Simulation summary

CsHoSiS4 (space group P212121) by r2SCAN+rVV10 => heat capacity at constant volume (50 K) 51.8 J/(mol K), heat capacity at constant volume (100 K) 95.9 J/(mol K), heat capacity at constant volume (200 K) 137.2 J/(mol K), heat capacity at constant volume (298 K) 154.0 J/(mol K), heat capacity at constant volume (600 K) 168.7 J/(mol K), heat capacity at constant volume (1000 K) 172.2 J/(mol K)
Ba2SiTe4 (space group P21/m) by r2SCAN+rVV10 => heat capacity at constant volume (50 K) 100.8 J/(mol K), heat capacity at constant volume (100 K) 137.2 J/(mol K), heat capacity at constant volume (200 K) 160.3 J/(mol K), heat capacity at constant volume (298 K) 167.3 J/(mol K), heat capacity at constant volume (600 K) 172.9 J/(mol K), heat capacity at constant volume (1000 K) 173.6 J/(mol K)
Ba2Cr3As2O2 (space group I4/mmm) by DFT-r2SCAN => heat capacity at constant volume (50 K) 59.4 J/(mol K), heat capacity at constant volume (100 K) 128.7 J/(mol K), heat capacity at constant volume (200 K) 186.3 J/(mol K), heat capacity at constant volume (298 K) 204.3 J/(mol K), heat capacity at constant volume (600 K) 218.7 J/(mol K), heat capacity at constant volume (1000 K) 222.3 J/(mol K)
BiFe₂InO₆ (space group R3, #146) by r2SCAN+U => heat capacity at constant volume (50 K) 33 J/(mol K), heat capacity at constant volume (100 K) 86 J/(mol K), heat capacity at constant volume (200 K) 165 J/(mol K), heat capacity at constant volume (298 K) 202 J/(mol K), heat capacity at constant volume (600 K) 236 J/(mol K), heat capacity at constant volume (1000 K) 244 J/(mol K)
TiMnPtAl (space group F4̄3m, #216) by DFT-r2SCAN => heat capacity at constant volume (50 K) 13.2 J/(mol K), heat capacity at constant volume (100 K) 43.6 J/(mol K), heat capacity at constant volume (200 K) 77.6 J/(mol K), heat capacity at constant volume (298 K) 88.4 J/(mol K), heat capacity at constant volume (600 K) 96.8 J/(mol K), heat capacity at constant volume (1000 K) 98.8 J/(mol K)
ordered Ba₀.₅Ca₀.₅MgGe (space group P3̄m1, #164) by DFT-r2SCAN => heat capacity at constant volume (50 K) 28.2 J/(mol K), heat capacity at constant volume (100 K) 51.0 J/(mol K), heat capacity at constant volume (200 K) 66.6 J/(mol K), heat capacity at constant volume (298 K) 70.8 J/(mol K), heat capacity at constant volume (600 K) 73.8 J/(mol K), heat capacity at constant volume (1000 K) 74.4 J/(mol K)
Zr4NbC5 (space group I4/mmm) by DFT-r2SCAN => heat capacity at constant volume (50 K) 18 J/(mol K), heat capacity at constant volume (100 K) 68 J/(mol K), heat capacity at constant volume (200 K) 145 J/(mol K), heat capacity at constant volume (298 K) 188 J/(mol K), heat capacity at constant volume (600 K) 231 J/(mol K), heat capacity at constant volume (1000 K) 242 J/(mol K)
barium holmium tantalate (Ba2HoTaO6) (space group I4/m, #87) by DFT-r2SCAN => heat capacity at constant volume (50 K) 57 J/(mol K), heat capacity at constant volume (100 K) 118 J/(mol K), heat capacity at constant volume (200 K) 179 J/(mol K), heat capacity at constant volume (298 K) 208 J/(mol K), heat capacity at constant volume (600 K) 237 J/(mol K), heat capacity at constant volume (1000 K) 245 J/(mol K)